Calculated properties

* anatase TiO2 [I41/amd], defect pair of an oxygen vacancy and a titanium vacancy: HSE (remark: the host may rearrange around v_O–v_Ti(+2); a lower state of v_O–v_Ti(+2) may be missing; the host may rearrange around v_O–v_Ti(+1)) (2+/+) double donor level above the valence band 1.09 eV, (2+/+) double donor level below the conduction band 2.56 eV
* orthorhombic PtZnSn [Pnma]: r²SCAN optical absorption per unit volume of a small spherical particle in water between 400 and 700 nm 28 μm²/μm³, optical absorption per unit volume of a small spherical particle in water between 700 and 1350 nm 2.4 μm²/μm³
* triclinic CuSF [P-1]: r²SCAN elastic tensor component C11 104 GPa, elastic tensor component C12 52.0 GPa, elastic tensor component C13 46.0 GPa, elastic tensor component C22 117 GPa, elastic tensor component C23 58.2 GPa, elastic tensor component C33 120 GPa
* trigonal RbNpCl6 [P-31c]: r2SCAN+rVV10 conduction-band density-of-states effective mass 10 m_e, effective DOS Nc (T = 300 K) 8.3e+20 cm⁻³, energy separation to the next conduction band of the same spin 0.00 eV, mdh* 25 m_e, effective density of states in the valence band at room temperature 3.1e+21 cm⁻³, spacing between the uppermost valence band and the next one of like spin 0.32 eV
* orthorhombic Sc2Si3 [Fdd2]: r²SCAN clean-limit London penetration depth (r2SCAN, with any spin-orbit correction) 79 nm, r2SCAN superconducting coherence length in the clean limit, including any spin-orbit correction 2317 nm, λ × mean-squared phonon energy from r2SCAN (SOC correction included, if any) 295 meV², electron-phonon-coupling-weighted log-average phonon energy 24.5 meV
* SnSiS3 [P21/c], (010) surface, ending in Sn over S and S: r2SCAN+rVV10 surface energy γ 0.40 J/m2
* Hf2ZrFe [Cmcm]: r²SCAN minimum Hf–Fe interatomic distance 2.60 Å, minimum Zr–Fe interatomic distance 2.70 Å
* triclinic C14H26AuF6N10Ni2O4P [P-1]: r2SCAN+rVV10 shifted to the HSE06 gap E_onset (direct absorption, α = 1/μm) 3.84 eV, theoretical absorption threshold measured from the band-gap energy 0.00 eV, E_onset (direct absorption, α = 10/μm) 3.89 eV, linear absorption coefficient (direct transitions, 589 nm) 0.00 per μm, ideal solar cell efficiency for a 0.5 μm thick absorber with direct absorption only 0.2 %
* tetragonal cadmium diarsenide (110) on orthorhombic indium(I) bromide (010): r2SCAN+rVV10 work of separation W_sep 0.69 J/m2, shortest nearest-neighbor distance across the interface 2.76 Å, interface dipole Δ -0.03 eV
* Ta4WSe10 [R3m]: r2SCAN+rVV10 volume per atom 21.9 Å3/atom
* YVO3 [Pnma], (001) surface, 7.8 Å film: HSE (remark: doubtful) surface electron affinity χ 2.25 eV
* BeSiBiSb [Cc]: r²SCAN mean interatomic distance between antimony and its 4 nearest neighbouring atoms 2.523 Å, mean interatomic distance between bismuth and its 4 nearest neighbouring atoms 2.606 Å
* 1L MoSSe (Se side down)/ruthenium (0001): r2SCAN+rVV10 ideal work of separation (unrelaxed) 1.395 J/m2, height of the monolayer above the substrate surface 2.432 Å, work function Φ of the contact 5.158 eV, shift of the vacuum level caused by the 2D overlayer 0.098 eV
* monoclinic Hg3VO2F6 [C2/m]: r2SCAN+U+rVV10 Curie–Weiss θ -0.72 K
* orthorhombic WCuAl2 [Cmmm]: r²SCAN real permittivity ε′ at 633 nm 1.4, ε″(633 nm) 18
* orthorhombic LaGaO3 [Imma], electron transport: r2SCAN + SOC thermopower S with 1e+18 carriers/cm³ at 600 K -478 μV/K, thermopower S with 1e+19 carriers/cm³ at 600 K -283 μV/K, thermopower S with 1e+20 carriers/cm³ at 600 K -113 μV/K